Crystal  Symmetry  System  Functional  Remark  Result
CdZnSi2P4  I-4  valence-band holes  r²SCAN+SOC  -  Seebeck coefficient at 300 K (doping 1e+18 per cm³) 532 μV/K; Seebeck coefficient at 300 K (doping 1e+19 per cm³) 342 μV/K; Seebeck coefficient at 300 K (doping 1e+20 per cm³) 183 μV/K; Seebeck coefficient at 300 K (doping 1e+21 per cm³) 73 μV/K
NbPdTe2  P21/c  -  r²SCAN+rVV10  -  calculated band gap 0.00 eV
AgIn2AsS2  I-4m2  -  r²SCAN+rVV10  -  bulk modulus 61 GPa
Sc3GaO  Cmcm  -  r²SCAN  -  rms displacement along one axis at 298 K (Sc) 0.073 Å; rms displacement along one axis at 298 K (Ga) 0.085 Å; rms displacement along one axis at 298 K (O) 0.075 Å
Ba2SrTaO6  P2_1/c  F_O (site 2 of 3), substituted fraction x = 1/24  r²SCAN-L  -  density of states within about 0.4 eV of the Fermi level 0.864 states/eV per atom
amorphous Si56Ge36Ca8 oxide  -  -  r²SCAN+rVV10  a learned potential made the glass  mean Born charge (Ca) 2.35 e; mean Born charge (Ge) 3.25 e; mean Born charge (O) -1.66 e; mean Born charge (Si) 3.26 e
YAlO3  Pmc2_1  -  r²SCAN  -  mean Bader charge (Y) 2.23 e; mean Bader charge (Al) 2.58 e; mean Bader charge (O) -1.60 e
La2SiO5(10-1) (P2_1/c)/Si(111) (Fd-3m) heterojunction, coincidence cell 2  -  -  r²SCAN+rVV10 with HSE06 band edges  -  valence offset (film less substrate) -3.34 eV; conduction offset (film less substrate) 1.78 eV
Pt4P2O9  Pnma  -  TM  doubtful: it includes the strain energy of another functional's geometry  formation energy -0.95 eV per atom
Au5Pd  P4/mmm  -  PBEsol+DMFT  -  largest lasting moment of a d shell in the paramagnet 0.015 μB; largest instantaneous moment of a d shell 0.604 μB; mass enhancement of the quasiparticles 1.008
Zn3TeO4Se2  P4mm  -  r²SCAN+rVV10  -  formation energy -0.91 eV per atom
ordered In0.5Al0.5Se  C2/c  -  r²SCAN+SOC  The undoped crystal's own electrons and holes change the coefficient by 10 μV/K or more up to 10¹⁸ per cm³ at 600 K and up to 10¹⁹ at 900 K, and the second set's often at heavier doping and lower temperature too. Those values, of which some even have their sign reversed, hang on the gap, and on giving electrons and holes the same relaxation time. r2SCAN usually makes a gap too narrow. HSE06 gives these bands a gap of 0.56 eV  undoped conductivity over relaxation time (300 K) 0.0012 ×10¹⁸ per Ω m s; undoped conductivity over relaxation time (600 K) 0.11 ×10¹⁸ per Ω m s; undoped conductivity over relaxation time (900 K) 0.67 ×10¹⁸ per Ω m s
Sr2LaCu6  P6/mmm  -  r²SCAN  -  formation energy -0.07 eV per atom
TlCuScCl6  C2  -  r²SCAN+rVV10 shifted to the HSE06 gap  -  refractive index at 589 nm (at 42° from a) 1.91; refractive index at 589 nm (along b) 2.07; refractive index at 589 nm (at 48° from c) 2.22
HgCd3Se4  Pmn21  Se on Cd's site, site 2a at 0 0.83 0.5  HSE  -  transition level above valence band (+2/+1) 0.22 eV; transition level below conduction band (+2/+1) 0.92 eV; transition level above valence band (+1/0) 0.41 eV; transition level below conduction band (+1/0) 0.73 eV
AgAuSiSe3  Cc  -  strained cells' stresses (r²SCAN+rVV10)  -  longitudinal modulus, as AMSET was given it 57 GPa
Bi4SeS2  R-3m  -  r²SCAN+rVV10  -  formation energy -0.28 eV per atom
Na2Li2Mn2P2S  I4mm  -  HSE  -  calculated band gap 1.64 eV
Ti5MoAl2  I4/mmm  -  r²SCAN  -  net magnetic moment 0.00 μB per atom
ScH2/AlN(000-1) contact  -  -  r²SCAN  -  interface energy 1.67 J/m²
Y3IrAl3Sn2  P-62m  119Sn Mössbauer spectroscopy  r²SCAN  -  isomer shift against CaSnO3 or SnO2 (Sn) 1.76 mm/s; quadrupole splitting (Sn) 1.24 mm/s; field gradient Vzz (Sn) -14.9 ×10²¹ V/m²; field gradient's asymmetry (Sn) 0.00
Sc2C(0001) (P-3m1)/YCu5(0001) (P6/mmm) interface  -  -  r²SCAN+rVV10  -  work of separation 3.06 J/m²; shortest distance across 2.57 Å; contact potential -0.31 eV
Y2CoNi3As4  P-4m2  -  r²SCAN+SOC  -  orbital moments (spins along c, Co) 0.060 μB; orbital moments (spins along a, Co) 0.049 μB
Li3TbSc2Se6  C2/m  -  r²SCAN  -  electrons per atom (filled shells, Tb 5d) 1.9; electrons per atom (filled shells, Sc 3d) 1.6; electrons per atom (filled shells, Se 4p) 4.9; band centre from the valence band top (filled shells, Se 4p) -2.05 eV